First-principles data

Pr4Mn8GeSi3C4 [Pm]
functional: DFT-r2SCAN
remark: 4f moments left out
total spin moment: 0.00 μB/formula unit

BiNpCl6 [No. 148]
functional: r2SCAN+rVV10
total magnetic moment per formula unit: 4.0 μB

Mo9Ge [No. 12]
functional: DFT-r2SCAN
total spin moment: 0.00 μB/formula unit

Ta10CoCu [No. 12]
functional: PBEsol+SOC
remark: another spin order may be lower
total spin moment: 0.59 μB per formula unit